DFT results

Q: What does r2SCANh give for Ga4GeSb2Se in I-42m?
A: The cell volume (Z = 2) is 418.1 Å³ and the volume per atom is 26.13 Å³.

Task: estimate the GGA-PBEsol result for HgAgSbO₄ in I-4.
Answer: cell volume V 230.7 Å³ and number of formula units Z 2

Task: estimate the r²SCAN result for V₆Sr₅O₁₈ in Pc.
Answer: cell volume 828.8 Å³, number of formula units Z 2 and volume per atom 14.29 Å³

Task: estimate the r²SCAN result for Ni₂LaP₄ in I4/mmm.
Answer: volume of the conventional unit cell (14 atoms) 233.1 Å³ and volume per atom 16.65 Å³